Calculated properties

Q: What does HSE06+BSE give for RbN3 (space group P4/mmm) (on the lattice of KN3)?
A: The binding energy of the lowest zero-momentum exciton is 2.736 eV.

Task: estimate the HSE06+BSE result for monoclinic AlNbO4.
Answer: binding energy of the lowest zero-momentum exciton 1.091 eV, lowest bright exciton energy 4.435 eV and 589 nm refractive index with excitonic contributions included 2.084

Q: What does HSE06+BSE give for C4H10N4O2 (space group P21/c, no. 14) ([010]–[001] shear strain: +1.8%)?
A: The binding energy of the lowest zero-momentum exciton is 1.429 eV, the lowest bright exciton energy is 4.890 eV and the 589 nm refractive index with excitonic contributions included is 1.762.

Task: estimate the HSE06+BSE result for RbHI2 (space group C2/c) (on the lattice of CsHI2).
Answer: binding energy of the lowest zero-momentum exciton 1.376 eV, lowest bright exciton energy 3.694 eV and 589 nm refractive index with excitonic contributions included 2.026

Task: estimate the G0W0+BSE result for SbF3 (space group Ama2).
Answer: binding energy of the lowest zero-momentum exciton 1.252 eV, lowest bright exciton energy 6.228 eV, threshold energy for strong absorption (10 per micrometer) 6.003 eV, R at 589 nm 7.595 % and refractive index at a wavelength of 589 nm 1.761
In the lab, it shows a refractive index of 1.667 (at 589 nm, greatest principal value).

Q: What does HSE06+BSE give for Zn3MoO6 (space group R3, no. 146)?
A: The binding energy of the lowest zero-momentum exciton is 0.388 eV, the lowest bright exciton energy is 2.851 eV and the 589 nm refractive index with excitonic contributions included is 2.488.

Q: What does HSE06+BSE give for CsRb2AsO4 (space group I-42m, no. 121)?
A: The binding energy of the lowest zero-momentum exciton is 1.004 eV and the 589 nm refractive index with excitonic contributions included is 1.734.

Task: estimate the G0W0+BSE result for C2H4N2S2 (space group P21/c, no. 14).
Answer: binding energy of the lowest zero-momentum exciton 1.335 eV and 589 nm refractive index with excitonic contributions included 2.131

Task: estimate the HSE06+BSE result for a two-dimensional crystal of PtTeSe4 (space group P-1, no. 2) (1-layer slab).
Answer: binding energy of the lowest zero-momentum exciton 0.434 eV

Task: estimate the HSE06+BSE result for YLuTaAsO8 (space group I-4m2, no. 119) (remark: doubtful).
Answer: binding energy of the lowest zero-momentum exciton 0.819 eV, lowest bright exciton energy 5.322 eV and 589 nm refractive index with excitonic contributions included 1.966

Q: What does HSE06+BSE give for RbCa2Cl5 (space group Immm) (+2.4% shear strain between [010] and [100])?
A: The binding energy of the lowest zero-momentum exciton is 0.776 eV, the lowest bright exciton energy is 5.370 eV and the 589 nm refractive index with excitonic contributions included is 1.808.

Q: What does evGW+BSE give for BSH (space group P21/m, no. 11)?
A: The binding energy of the lowest zero-momentum exciton is 0.968 eV and the 589 nm refractive index with excitonic contributions included is 1.912.

Q: What does G0W0+BSE give for BaMg2O3 (space group Immm, no. 71) (at 8 gigapascals)?
A: The binding energy of the lowest zero-momentum exciton is 0.613 eV and the 589 nm refractive index with excitonic contributions included is 1.976.

Task: estimate the HSE06+BSE result for scheelite SrWO4 (space group I41/a, no. 88) (uniaxial [110] strain of -1.5%).
Answer: binding energy of the lowest zero-momentum exciton 1.780 eV, lowest bright exciton energy 4.612 eV and 589 nm refractive index with excitonic contributions included 1.951
As measured, unstrained SrWO4 (scheelite, I41/a) has a refractive index of 1.8947 (single crystal, at 589.3 nm, in the basal plane, minimum deviation prism).

Task: estimate the HSE06+BSE result for rhombohedral BN.
Answer: binding energy of the lowest zero-momentum exciton 0.833 eV, lowest bright exciton energy 5.194 eV and 589 nm refractive index with excitonic contributions included 2.205
In experiments on BN (cubic, F-43m), the refractive index is 2.11 (at 500 nm, 298 K). In experiments on BN (hBN, P63/mmc), the exciton binding energy is 149 meV (single crystal, optical absorption and cathodoluminescence).

Task: estimate the HSE06+BSE result for cubic SrF2 (relaxed from the fluorite structure).
Answer: binding energy of the lowest zero-momentum exciton 1.414 eV, lowest bright exciton energy 7.663 eV and 589 nm refractive index with excitonic contributions included 1.568
Experiment gives it a refractive index of 1.44.